1. Ge<sub>2</sub>MoTi<sub>2</sub> (space group P4/mbm, no. 127): DFT-r2SCAN shear modulus 90 GPa, modulus of elasticity 230 GPa
2. Ca<sub>3</sub>CdO<sub>8</sub> (space group P2, no. 3): DFT-r2SCAN shear modulus 39 GPa, modulus of elasticity 105 GPa
3. BaCs<sub>4</sub>O<sub>18</sub>V<sub>6</sub> (space group R3c, no. 161): r2SCAN+U shear modulus 16 GPa, modulus of elasticity 42 GPa
4. GeLi<sub>3</sub> (space group Fm-3m, no. 225): DFT-r2SCAN shear modulus 25 GPa, modulus of elasticity 61 GPa
5. Ba3LaIrO6 (space group R-3c): DFT-r2SCAN shear modulus 48.4 GPa, modulus of elasticity 126 GPa, ν 0.30, D<sub>calc</sub> 7.52 g/cm³, bulk modulus −V(∂P/∂V) 103 GPa, universal anisotropy index (5G_V/G<sub>R</sub> + K<sub>V</sub>/K<sub>R</sub> − 6) 0.27
6. CaF<sub>6</sub>Si (space group R-3, no. 148): DFT-r2SCAN shear modulus 20 GPa, modulus of elasticity 38 GPa
7. P<sub>5</sub>Y (space group P2<sub>1</sub>/m, no. 11): r2SCAN+rVV10 shear modulus 47.1 GPa, modulus of elasticity 116 GPa
8. HoFe₂Si₂ (space group I4/mmm): DFT-r2SCAN shear modulus 72.3 GPa, modulus of elasticity 184 GPa, ν 0.27, D<sub>calc</sub> 7.18 g/cm³, bulk modulus −V(∂P/∂V) 133 GPa, universal anisotropy index (5G_V/G<sub>R</sub> + K<sub>V</sub>/K<sub>R</sub> − 6) 0.56
9. B<sub>3</sub>Co<sub>4</sub> (space group C2/c, no. 15): DFT-r2SCAN shear modulus 132 GPa, modulus of elasticity 339 GPa, ν 0.28, D<sub>calc</sub> 7.72 g/cm³, bulk modulus −V(∂P/∂V) 261 GPa, universal anisotropy index (5G_V/G<sub>R</sub> + K<sub>V</sub>/K<sub>R</sub> − 6) 0.37
10. CsPbBr3 (space group P4/mbm): r2SCAN+rVV10 shear modulus 8.1 GPa, modulus of elasticity 21.7 GPa, ν 0.34, D<sub>calc</sub> 4.87 g/cm³, bulk modulus −V(∂P/∂V) 21.8 GPa, universal anisotropy index (5G_V/G<sub>R</sub> + K<sub>V</sub>/K<sub>R</sub> − 6) 1.7; vs measured: CsPbBr3 (Pnma): Young's modulus 15.8 GPa, bulk modulus 15.5 GPa; CsPbBr3 (orthorhombic, Pnma): density 4.87 g/cm³ (300 K)
11. BaO<sub>4</sub>Sm<sub>2</sub> (space group Pnma, no. 62): DFT-r2SCAN shear modulus 55.7 GPa, modulus of elasticity 143 GPa, ν 0.29, D<sub>calc</sub> 7.19 g/cm³, bulk modulus −V(∂P/∂V) 110 GPa, universal anisotropy index (5G_V/G<sub>R</sub> + K<sub>V</sub>/K<sub>R</sub> − 6) 0.15
12. Sc2VRh5B2 (space group P4/mbm): DFT-r2SCAN shear modulus 98 GPa, modulus of elasticity 254 GPa
13. Al<sub>2</sub>CaZn<sub>2</sub> (space group I4/mmm, no. 139): DFT-r2SCAN shear modulus 42.2 GPa, modulus of elasticity 105 GPa, ν 0.25, D<sub>calc</sub> 3.93 g/cm³, bulk modulus −V(∂P/∂V) 68.7 GPa, universal anisotropy index (5G_V/G<sub>R</sub> + K<sub>V</sub>/K<sub>R</sub> − 6) 0.30
14. RuSi<sub>2</sub>TiY<sub>2</sub> (space group P-4m2, no. 115): DFT-r2SCAN shear modulus 51.7 GPa, modulus of elasticity 133 GPa, ν 0.29, D<sub>calc</sub> 5.48 g/cm³, bulk modulus −V(∂P/∂V) 105 GPa, universal anisotropy index (5G_V/G<sub>R</sub> + K<sub>V</sub>/K<sub>R</sub> − 6) 1.3
15. ZnCo2S4 (space group Fd-3m): r2SCAN+rVV10 shear modulus 63 GPa, modulus of elasticity 161 GPa
16. LuO<sub>6</sub>PbSrTa (space group P2<sub>1</sub>, no. 4): DFT-r2SCAN shear modulus 70 GPa, modulus of elasticity 176 GPa
17. AgBaLaSe<sub>3</sub> (space group Cmcm, no. 63): r2SCAN+rVV10 shear modulus 19.9 GPa, modulus of elasticity 52.2 GPa, ν 0.31, D<sub>calc</sub> 6.01 g/cm³, bulk modulus −V(∂P/∂V) 45.0 GPa, universal anisotropy index (5G_V/G<sub>R</sub> + K<sub>V</sub>/K<sub>R</sub> − 6) 2.4
18. GaIn<sub>4</sub>Ru<sub>20</sub>Sc<sub>15</sub> (space group I4/m, no. 87): DFT-r2SCAN shear modulus 67 GPa, modulus of elasticity 176 GPa
19. Rb2Zn3S4 (space group Ibam): DFT-r2SCAN shear modulus 17.5 GPa, modulus of elasticity 44.5 GPa, ν 0.27, D<sub>calc</sub> 3.81 g/cm³, bulk modulus −V(∂P/∂V) 32.4 GPa, universal anisotropy index (5G_V/G<sub>R</sub> + K<sub>V</sub>/K<sub>R</sub> − 6) 0.42
20. CdAlSbS (space group Pca21): DFT-r2SCAN shear modulus 24 GPa, modulus of elasticity 63 GPa
21. Au<sub>3</sub>Rh<sub>3</sub>Sc<sub>2</sub> (space group P4mm, no. 99): r2SCAN+rVV10 shear modulus 73 GPa, modulus of elasticity 192 GPa
22. Mn<sub>2</sub>NbNi<sub>3</sub>O<sub>24</sub>P<sub>6</sub> (space group P1, no. 1): r2SCAN+U shear modulus 43.2 GPa, modulus of elasticity 114 GPa, ν 0.32, D<sub>calc</sub> 3.63 g/cm³, bulk modulus −V(∂P/∂V) 106 GPa, universal anisotropy index (5G_V/G<sub>R</sub> + K<sub>V</sub>/K<sub>R</sub> − 6) 0.56
23. MgRuP (space group Pnma): DFT-r2SCAN shear modulus 76.3 GPa, modulus of elasticity 197 GPa, ν 0.29, D<sub>calc</sub> 5.93 g/cm³, bulk modulus −V(∂P/∂V) 158 GPa, universal anisotropy index (5G_V/G<sub>R</sub> + K<sub>V</sub>/K<sub>R</sub> − 6) 0.17
24. CaRuAl4 (space group Pmma): DFT-r2SCAN shear modulus 49.0 GPa, modulus of elasticity 122 GPa, ν 0.24, D<sub>calc</sub> 3.70 g/cm³, bulk modulus −V(∂P/∂V) 78.9 GPa, universal anisotropy index (5G_V/G<sub>R</sub> + K<sub>V</sub>/K<sub>R</sub> − 6) 0.52